Crystal	Symmetry	Functional	Result
CsRuInH₆	P312, No. 149	r2SCAN	ΔE_hull 12 meV atom⁻¹; energy of cohesion 2.79 eV per atom; theoretical density 4.50 g/cm^3
La₃AcCu₂O₈	P4mm, No. 99	r²SCAN+U	ΔE_hull 12 meV atom⁻¹; theoretical density 7.24 g/cm^3; E_form (SOC) -2.924 eV per atom
CuAlCr₄S₈	F-43m, No. 216	r2SCAN	ΔE_hull 0.0 meV atom⁻¹; energy of cohesion 4.29 eV per atom; theoretical density 3.76 g/cm^3
La₃In₅S₁₂	Ia-3d, No. 230	r²SCAN+rVV10	ΔE_hull 6 meV atom⁻¹; energy of cohesion 4.58 eV per atom; theoretical density 4.58 g/cm^3
InCr₂F₆	C2, No. 5	r²SCAN+U	ΔE_hull 87 meV atom⁻¹; theoretical density 3.69 g/cm^3
Cs2CeBi2S6	C2/m	r²SCAN+rVV10	ΔE_hull 9 meV atom⁻¹; energy of cohesion 3.92 eV per atom; theoretical density 4.76 g/cm^3; E_form (SOC) -1.179 eV per atom
Rb₃(CO₃)F	R-3c, No. 167	r2SCAN	ΔE_hull 6 meV atom⁻¹; energy of cohesion 4.53 eV per atom; theoretical density 3.72 g/cm^3
K₅FeO₄	Pbca, No. 61	r²SCAN+U	ΔE_hull 0.0 meV atom⁻¹; theoretical density 2.75 g/cm^3